Computed values

TiTaO4 (Cmmm) was studied in r2SCAN+rVV10, where its volume of the conventional unit cell equals 133.6 Å³ and its number of atoms in the cell equals 12.
Within PET-OMat-S (machine-learned potential), GeSi2 (P3m1) is found to have a unit cell volume of 128.4 Å³ and a number of atoms in the cell of 6.